With HSE06, we obtain for rhombohedral H4La2S in R-3m an average electron effective mass of 0.58 m₀.

Calculations on monoclinic Na2S6Tm2U in C2/m with r²SCAN yield an average electron effective mass of 19.00 m₀.

With PBEsol, we obtain for brownmillerite-type Al2Ca2O5 an average electron effective mass of 0.45 m₀.

Calculations on monoclinic RhSeSi in P2_1/c with r2SCAN+rVV10, without spin-orbit coupling, over all directions yield an average electron effective mass of 0.46 m₀.

With TM, we obtain for monoclinic GeHfO4 in C2/m an average electron effective mass of 0.45 m₀.

With r2SCAN+U+rVV10, we obtain for triclinic Br4KV in P-1 an average electron effective mass of 11.00 m₀.

With r2SCAN+U, we obtain for monoclinic AgCrF2O2 in P2_1/m an average electron effective mass of 6.00 m₀.

With r²SCAN, we obtain for monoclinic GeNa2O6Rh2 in C2/m an average electron effective mass of 2.50 m₀.

With r²SCAN, we obtain for orthorhombic Ba2La3Cu2CmO10 in Amm2 an average electron effective mass of 9.80 m₀.

Calculations on monoclinic H2O13Ti6 in C2/m with r²SCAN yield an average electron effective mass of 6.10 m₀.

With r2SCAN+D3(BJ), we obtain for monoclinic AsCl2FO in P2_1/c an average electron effective mass of 0.89 m₀.

Calculations on tetragonal CdGaGeInN4 in I-4 (ε = -3% along [100], all other strain components zero) with LAK yield an average electron effective mass of 0.15 m₀.

With r2SCAN+U, we obtain for monoclinic MgO12P3TiW in Cc an average electron effective mass of 9.10 m₀.

Calculations on orthorhombic Br3Ca2Cl4Cs4I in Amm2 (-1% uniaxial deformation along [010]) with r²SCAN yield an average electron effective mass of 0.38 m₀.

Calculations on C5Cl3BrOS in P21/c with LDA yield an average electron effective mass of 3.63 m₀.

With GLLB-SC, we obtain for trigonal STe2Zn3 in P3m1 (-0.5% uniaxial deformation along [1-100]) an average electron effective mass of 0.15 m₀.

Calculations on monoclinic Br4Cs2O2Os in C2/m with r²SCAN (remark: doubtful: two programs disagree under PBEsol) yield an average electron effective mass of 1.15 m₀.

Calculations on tetragonal Ag2Bi2O2SSe in P4mm with rev-vdW-DF2 yield an average electron effective mass of 0.20 m₀.

Calculations on RuSbAs in P21/c with r²SCAN yield an average electron effective mass of 0.77 m₀.

With r2SCAN+D3(BJ), we obtain for triclinic C8H20Cu2I2N4S4 in P-1 (at p = 1 GPa) (remark: doubtful: the cell may not be fully relaxed) an average electron effective mass of 8.28 m₀.

Calculations on monoclinic As4Ba2Be2Th in C2/m with r2SCAN+rVV10 yield an average electron effective mass of 0.33 m₀.

Calculations on MgZnSe2 in P3m1 (+1.5% uniaxial strain along [0001]) with vdW-DF-C09 yield an average electron effective mass of 0.14 m₀.

With r²SCAN, we obtain for monoclinic ClRe3S4 in P2_1/c an average electron effective mass of 2.40 m₀.

Calculations on cubic Mg4N12OP6 in I-43m with r²SCAN yield an average electron effective mass of 0.65 m₀.